Calculated properties

1. SiO2 in C2/c: r²SCAN distance to the next valence band 0.00 eV
2. BaCdP in C2/m: r²SCAN+rVV10 distance to the next valence band 0.67 eV
3. RbTl2InBr4 in P2/m: r²SCAN+rVV10 distance to the next valence band 1.33 eV
4. C5H3Ag2N3O5 in P21/c: r²SCAN+rVV10 distance to the next valence band 0.00 eV